Task: estimate the r2SCAN+rVV10 with HSE06 band edges result for P63mc GaN(10-10) on P-3m1 SrZn2As2(10-11).
Answer: band offset VBM(GaN) − VBM(SrZn₂As₂) -2.03 eV and band offset CBM(GaN) − CBM(SrZn₂As₂) 0.08 eV

Q: What does SevenNet-l3i5 (machine-learned potential) give for the (110) surface of RuPt5 in P4/mmm (3.9 Å film)?
A: The E_surf is 1.84 J/m².

Task: estimate the r²SCAN result for amorphous Sb28Ge20Se47Te5 (remark: a learned potential made the glass).
Answer: static dielectric constant ε0 24.4

Task: estimate the r²SCAN result for AcAl3(BO3)4 in R32.
Answer: electron effective mass for density of states calculations 2.2 m0, effective density of states for electrons at room temperature 8.2e+19 cm^-3, CB1–CB2 separation 0.74 eV, effective mass (holes) 1.4 m0, hole DOS mass mdh 1.4 m0 and valence-band effective DOS at room temperature 4.1e+19 cm^-3

Task: estimate the r2SCAN + SOC result for electron transport in Bi₂MgTe₄ in R-3m, No. 166 (remark: The undoped crystal's own electrons and holes change the coefficient by 10 μV/K or more up to 10¹⁹ per cm³ at 600 K and up to 10¹⁹ at 900 K, and the second set's often at heavier doping and lower temperature too. Those values hang on the gap, and on giving electrons and holes the same relaxation time. r2SCAN usually makes a gap too narrow. HSE06 gives these bands a gap of 0.32 eV).
Answer: absolute Seebeck coefficient S(T = 900 K) at doping level N = 1e+18 cm⁻³ -66 μV K⁻¹, absolute Seebeck coefficient S(T = 900 K) at doping level N = 1e+19 cm⁻³ -144 μV K⁻¹ and absolute Seebeck coefficient S(T = 900 K) at doping level N = 1e+20 cm⁻³ -164 μV K⁻¹

Task: estimate the r²SCAN result for AuO₂Pd in C2/m, No. 12.
Answer: ρλ along the worst axis 390 ×10⁻¹⁶ Ω m²

Q: What does r²SCAN give for IrPtTiZn in I-4m2, No. 119?
A: The DOS at the Fermi level is 0.31 per eV per atom.

Task: estimate the r²SCAN result for In₅Pt in I4/mcm, No. 140.
Answer: ρλ along the worst axis 39.9 ×10⁻¹⁶ Ω m²

Task: estimate the HSE result for Ge_La-Si_La in hexagonal La₂O₃ in P-3m1, No. 164 (remark: some electrons of Ge_La–Si_La(-4) may be the host's own; Ge_La–Si_La(-4) may not be converged; the host may rearrange around Ge_La–Si_La(-4); shallow levels aren't counted).
Answer: lowest stable charge state q_min -4 e

Task: estimate the GGA-PBEsol result for Au₂CuNb₃Zn₆ in Cmmm, No. 65 (under uniaxial strain of -3.6% in the [010] direction) (remark: doubtful).
Answer: strain energy 5.346 meV per atom

Task: estimate the r²SCAN result for KNa₂NiO₂ in I4/mmm, No. 139.
Answer: second-order elastic constant C11 81.6 GPa, second-order elastic constant C12 19.1 GPa, second-order elastic constant C13 33.7 GPa, second-order elastic constant C33 71.3 GPa, second-order elastic constant C44 4.3 GPa and second-order elastic constant C66 13.7 GPa

Q: What does r2SCAN+rVV10 with HSE06 band edges give for the Li_Cd defect in Cd₃S₂Se in Fdd2, No. 43 (Wyckoff site 16b, x = 0.01, y = 0.42, z = 0.51) (remark: further charges may be stable)?
A: The ZPL (e⁻ capture at q = 0) is 1.62 eV, the Franck–Condon shift for electron capture at charge 0 is 0.57 eV, the average vibrational quantum for electron capture by a centre of charge 0 is 21 meV, the lower bound on the Huang–Rhys factor S for electron capture in charge state 0 is 27.5, the classical energy barrier to non-radiative electron capture by the defect in charge state 0 is 0.48 eV and the emission maximum assuming radiative electron capture by a center of charge 0 is 1.05 eV.

Task: estimate the r²SCAN result for Cu₃O₄V in I-42m, No. 121.
Answer: volume 11.5 Å3/atom

Task: estimate the r²SCAN result for ScPt2Zn in I4/mmm.
Answer: ρ0λ within the basal plane 31.11 10⁻¹⁶ Ω m² and out-of-plane (c-axis) ρλ product 6.371 10⁻¹⁶ Ω m²

Task: estimate the r2SCAN+rVV10 result for a self-localized electron in BeTe₂Zn in Pmn2₁, No. 31 (remark: no self-trapped carrier was found).
Answer: trapping energy 0.00 eV

Task: estimate the r2SCAN + SOC result for p-type carriers in Ca₃F₂Sn in Cmcm, No. 63 (remark: The undoped crystal's own electrons and holes change the coefficient by 10 μV/K or more up to 10¹⁸ per cm³ at 900 K, and the second set's often at heavier doping and lower temperature too. Those values hang on the gap, and on giving electrons and holes the same relaxation time. r2SCAN usually makes a gap too narrow. HSE06 gives these bands a gap of 1.39 eV).
Answer: absolute Seebeck coefficient S(T = 300 K) at doping level N = 1e+18 cm⁻³ 572 μV K⁻¹, absolute Seebeck coefficient S(T = 300 K) at doping level N = 1e+19 cm⁻³ 376 μV K⁻¹, absolute Seebeck coefficient S(T = 300 K) at doping level N = 1e+20 cm⁻³ 194 μV K⁻¹ and absolute Seebeck coefficient S(T = 300 K) at doping level N = 1e+21 cm⁻³ 61 μV K⁻¹

Task: estimate the r²SCAN result for AuBaGaPdSn in P4/nmm, No. 129.
Answer: electric field gradient Vzz at Sn -15.4 ×10²¹ V/m² and EFG asymmetry parameter η at the Sn site 0.00

Q: What does BEEF-vdW, with its ensemble's spread give for rock-salt AgBr in Fm-3m?
A: The E_f is -0.39 eV atom⁻¹.
Measurements on it find a formation enthalpy of -23.78 kcal/mol, or -0.5156 eV/atom (298.15 K).

Q: What does r²SCAN give for PdAs2O6 in Pmna?
A: The average Pd Bader charge is 1.01 e, the average As Bader charge is 2.79 e and the average O Bader charge is -1.10 e.

Task: estimate the r²SCAN result for the v_Ba⁰ defect in BaGe₂Mg₂ in I4/mmm, No. 139 (in the barium-rich limit).
Answer: formation energy of the unrelaxed defect 3.12 eV

Task: estimate the HSE result for YPd2Al3 in P6/mmm (+3% biaxial strain in the (10-10) plane).
Answer: density of states within about 0.2 eV of the Fermi energy 0.358 states/eV per atom, strain energy 22.52 meV per atom and half-trace of the in-plane stress tensor (compression negative) 6.426 GPa

Task: estimate the r2SCAN + SOC result for AuRhS₂ in R-3m, No. 166 (remark: The undoped crystal's own electrons and holes change the coefficient by 10 μV/K or more up to 10¹⁸ per cm³ at 600 K and up to 10¹⁹ at 900 K, and the second set's often at heavier doping and lower temperature too. Those values, of which some even have their sign reversed, hang on the gap, and on giving electrons and holes the same relaxation time. r2SCAN usually makes a gap too narrow. HSE06 gives these bands a gap of 1.53 eV).
Answer: undoped Seebeck coefficient α at 600 K (scattering rate ∝ DOS) -693 μV K⁻¹ and undoped Seebeck coefficient α at 900 K (scattering rate ∝ DOS) -464 μV K⁻¹

Task: estimate the r²SCAN result for HfNi₂Sb in P6₃/mmc, No. 194 (remark: with spin-orbit coupling).
Answer: signed distance to the hull of all other phases (positive above) 54 meV per atom

Q: What does r2SCAN+U+rVV10 give for AgI₆Mn₂ in P-31m, No. 162?
A: The volume is 32.8 Å3/atom.

Q: What does GGA-PBEsol give for CaSSeY in R3m, No. 160 (sheared by +2.4% between the [0001] and [1-100] axes)?
A: The min. optical phonon freq. at Γ (imag. as negative) is 152.7 1/cm.

Q: What does HSE give for the Nb_Zr defect in Ba₂O₆PtZr in Fm-3m, No. 225 (remark: further charges may be stable)?
A: The (+1/0) donor level above the valence band is 2.40 eV and the (+1/0) donor level below the conduction band is 0.91 eV.

Q: What does r²SCAN give for Ca₂HoO₆Sb in R3, No. 146 (remark: 4f levels left out)?
A: The theoretical smallest valence-to-conduction band separation at the same k-point is 4.81 eV, the theoretical band gap with SOC is 4.54 eV and the theoretical direct band gap with SOC is 4.81 eV.

Task: estimate the r²SCAN result for Sc3Ni2Zn3 in P-62m.
Answer: electron occupation of the 3d subshell per scandium atom 2.1, occupied Sc 3d band center relative to the Fermi level -1.97 eV, electron occupation of the 3d subshell per nickel atom 8.9, occupied Ni 3d band center relative to the Fermi level -2.16 eV, electron occupation of the 3d subshell per zinc atom 10 and occupied Zn 3d band center relative to the Fermi level -7.33 eV

Task: estimate the r2SCAN+rVV10 result for AsBa₂BiIn in P2₁/m, No. 11.
Answer: minimum indium–arsenic bond distance d_min 2.57 angstrom, minimum indium–bismuth bond distance d_min 2.94 angstrom and minimum barium–arsenic bond distance d_min 3.12 angstrom

Task: estimate the r2SCAN+rVV10 result for C-ended Ti₃AlC(001) (antiperovskite structure) with a Zr(0001) overlayer.
Answer: work of separation 3.68 J/m², adhesion energy Wad (capped at twice the metal's surface energy) 3.68 J/m², contact angle θ 27 degrees and interlayer distance at the interface 2.28 angstrom

Q: What does r2SCAN+U give for MnO₅PZn in C2/c, No. 15 (for T = 300 K)?
A: The κph ∥ a is 2.2 W m-1 K-1, the κL along b is 1.4 W m-1 K-1 and the κL along c is 2.1 W m-1 K-1.

Task: estimate the r²SCAN result for Ge₃Ta₃Ti₂ in P6₃/mcm, No. 193.
Answer: nearest-neighbour spacing d(Ti–Ti) 2.59 angstrom, minimum titanium–germanium bond distance d_min 2.64 angstrom and minimum tantalum–germanium bond distance d_min 2.66 angstrom